Calculated properties

1. Au2Ho (I4/mmm, No. 139): DFT-PBEsol unit cell volume (Z = 2) 122.3 Å³, volume per atom 20.39 Å³
2. S8I (P-1, No. 2): r2SCAN+rVV10 unit cell volume (Z = 2) 515.5 Å³
3. Nb2Co4Al3 (P-3m1): DFT-PBEsol unit cell volume (9 atoms) 117.3 Å³, volume per atom 13.03 Å³
4. V3TiO6 (R3, No. 146): DFT-r2SCAN unit cell volume (hexagonal axes) 305.4 Å³, number of atoms in the cell 30
5. Fe4ZrLu (F-43m, No. 216): DFT-r2SCAN unit cell volume 365.5 Å³, number of atoms in the cell 24
6. Fe4NiCo3 (Im-3m, No. 229): PET-OMat-S (machine-learned potential) unit cell volume 183.6 Å³, number of atoms in the cell 16
7. NaCl-type EuS: DFT-HSE06 unit cell volume 213.2 Å³, number of atoms in the cell 8
8. AlGaMg3Te4 (I-4m2, No. 119): r2SCAN+rVV10 unit cell volume (36 atoms) 1144 Å³
9. TiO2 (Cmmm, No. 65): DFT-r2SCAN unit cell volume 336.6 Å³, number of formula units Z 10, volume per atom 11.22 Å³
10. In7P3AsSb3 (Imm2, No. 44): PET-OMAD-S (machine-learned potential) unit cell volume (Z = 2) 661.9 Å³
11. ZrAg2TeO6 (R3, No. 146): MACE-MPA-0 (machine-learned potential) unit cell volume (hexagonal axes, Z = 3) 442.3 Å³
12. NiAu7 (Fm-3m): DFT-PBEsol unit cell volume (32 atoms) 520.1 Å³
13. Sr6N2Po3 (I4/mmm, No. 139): r2SCAN+rVV10 unit cell volume 698.3 Å³, number of formula units Z 2
14. hexagonal perovskite MgBa3Sb2O9: r2SCAN+rVV10 unit cell volume 424.5 Å³, number of formula units Z 2
15. AlGa3N2As2 (P1, No. 1): DFT-PBEsol (remark: doubtful: it relaxed to a cell whose proportions differ from the given one's by over 8%) unit cell volume 130.7 Å³, number of formula units Z 1, volume per atom 16.33 Å³
16. TaNbN (P4/nmm): TPSS unit cell volume 79.48 Å³, number of formula units Z 2